Simulation summary

rhombohedral AgAu₄Zn₁₀ (space group R3̄m); r2SCAN; L* (CIELAB colour) 90; a* (CIELAB colour) -4; CIELAB yellow-blue coordinate b* 9; chroma (C*ab) 10
orthorhombic Y₆Zn₂In (space group Immm); r2SCAN; L* (CIELAB colour) 77; a* (CIELAB colour) 3; CIELAB yellow-blue coordinate b* 7; chroma (C*ab) 8
hexagonal Zr₄InC₂As (space group P6̄m2); r2SCAN; L* (CIELAB colour) 73; a* (CIELAB colour) 2; CIELAB yellow-blue coordinate b* 5; chroma (C*ab) 5
orthorhombic Sr₃Mg₄Ag₄ (space group Immm); r2SCAN; L* (CIELAB colour) 87; a* (CIELAB colour) 4; CIELAB yellow-blue coordinate b* 2; chroma (C*ab) 5
tetragonal Nb₂PtGa (space group P4/mmm); r2SCAN; L* (CIELAB colour) 82; a* (CIELAB colour) -1; CIELAB yellow-blue coordinate b* 3; chroma (C*ab) 3
Ag2Au3In2 (space group C2/m); r2SCAN; L* (CIELAB colour) 90; a* (CIELAB colour) 1; CIELAB yellow-blue coordinate b* 3; chroma (C*ab) 3
orthorhombic Sr₂Pd₅Zn₄ (space group Fmmm); r2SCAN; L* (CIELAB colour) 80; a* (CIELAB colour) -2; CIELAB yellow-blue coordinate b* 5; chroma (C*ab) 5
MgTiPd4Zn2 (space group P4/mmm); r2SCAN; L* (CIELAB colour) 80; a* (CIELAB colour) -5; CIELAB yellow-blue coordinate b* 7; chroma (C*ab) 8
hexagonal CrRh₂ (space group P6₃/mmc); r2SCAN; L* (CIELAB colour) 87; a* (CIELAB colour) -1; CIELAB yellow-blue coordinate b* 0.00; chroma (C*ab) 1
RhZnGa2 (space group Cmcm); r2SCAN; L* (CIELAB colour) 75; a* (CIELAB colour) 6; CIELAB yellow-blue coordinate b* 3; chroma (C*ab) 6
rhombohedral AuSnGeAs (space group R3m); r2SCAN+rVV10; L* (CIELAB colour) 72; a* (CIELAB colour) -4; CIELAB yellow-blue coordinate b* 4; chroma (C*ab) 6
InGa8Al2 (space group C2/m); r2SCAN; L* (CIELAB colour) 92; a* (CIELAB colour) -1; CIELAB yellow-blue coordinate b* -1; chroma (C*ab) 1
EuNpP2 (space group R-3m); r2SCAN; L* (CIELAB colour) 64; a* (CIELAB colour) 3
orthorhombic NaAg₂Cl₄ (space group Imma); r2SCAN+rVV10; L* (CIELAB colour) 27; a* (CIELAB colour) 3; CIELAB yellow-blue coordinate b* -1; chroma (C*ab) 3
tetragonal TiMnPt₆ (space group P4/mmm); r2SCAN; L* (CIELAB colour) 84; a* (CIELAB colour) -2; CIELAB yellow-blue coordinate b* 0.00; chroma (C*ab) 2
cubic ScMg₃ (space group Fm3̄m); r2SCAN; L* (CIELAB colour) 81; a* (CIELAB colour) 3; CIELAB yellow-blue coordinate b* 2; chroma (C*ab) 4
orthorhombic Ca₂PtB₁₀ (space group Pbam); r2SCAN; L* (CIELAB colour) 71; a* (CIELAB colour) 1; CIELAB yellow-blue coordinate b* -2; chroma (C*ab) 3
Ca2RhIr3Ga4 (space group P-4m2); r2SCAN; L* (CIELAB colour) 82; a* (CIELAB colour) -1; CIELAB yellow-blue coordinate b* 2; chroma (C*ab) 2
tetragonal Y₃Rh₄In (space group P4/mmm); r2SCAN; L* (CIELAB colour) 74; a* (CIELAB colour) 3; CIELAB yellow-blue coordinate b* 10; chroma (C*ab) 11
monoclinic Tm₂Mo₃Si₄ (space group P2₁/c); r2SCAN; L* (CIELAB colour) 75; a* (CIELAB colour) 0.00; CIELAB yellow-blue coordinate b* 0.00; chroma (C*ab) 0.00
monoclinic La₂IrAgAl (space group P2₁/m); r2SCAN; L* (CIELAB colour) 77; a* (CIELAB colour) -1; CIELAB yellow-blue coordinate b* 4; chroma (C*ab) 4
tetragonal ordered Ba₀.₅Sr₀.₅Au (space group P4/mmm); r2SCAN; L* (CIELAB colour) 69; a* (CIELAB colour) 0.00; CIELAB yellow-blue coordinate b* 29; chroma (C*ab) 29
tetragonal LaAuGa₅ (space group P4/mmm); r2SCAN; L* (CIELAB colour) 87; a* (CIELAB colour) -1; CIELAB yellow-blue coordinate b* 4; chroma (C*ab) 4
Mg4Rh2CuAu (space group R-3m); r2SCAN; L* (CIELAB colour) 79; a* (CIELAB colour) 8; CIELAB yellow-blue coordinate b* 2; chroma (C*ab) 8
tetragonal Sc₄Ru₃Ag (space group P4/mmm); r2SCAN; L* (CIELAB colour) 75; a* (CIELAB colour) 4; CIELAB yellow-blue coordinate b* 9; chroma (C*ab) 9
rhombohedral Ca₂Y₂Zn₃ (space group R3̄m); r2SCAN; L* (CIELAB colour) 71; a* (CIELAB colour) 2; CIELAB yellow-blue coordinate b* -1; chroma (C*ab) 2
tetragonal TaFe₄ (space group I4/m); r2SCAN; L* (CIELAB colour) 78; a* (CIELAB colour) 0.00; CIELAB yellow-blue coordinate b* 0.00; chroma (C*ab) 0.00
double perovskite Sr₂MgOsO₆; r2SCAN; L* (CIELAB colour) 50; a* (CIELAB colour) 0.00; CIELAB yellow-blue coordinate b* -13; chroma (C*ab) 13
tetragonal Ta₂NbRh₉ (space group P4/mmm); r2SCAN; L* (CIELAB colour) 83; a* (CIELAB colour) 3; CIELAB yellow-blue coordinate b* 0.00; chroma (C*ab) 3
tetragonal Mg₂InSn (space group P4/mmm); r2SCAN; L* (CIELAB colour) 91; a* (CIELAB colour) -4; CIELAB yellow-blue coordinate b* 2; chroma (C*ab) 4
monoclinic CaGa₃Ge (space group Cm); r2SCAN; L* (CIELAB colour) 82; a* (CIELAB colour) -1; CIELAB yellow-blue coordinate b* 1; chroma (C*ab) 1
cubic Y₃InB (space group Pm3̄m); r2SCAN; L* (CIELAB colour) 67; a* (CIELAB colour) 8; CIELAB yellow-blue coordinate b* -18; chroma (C*ab) 20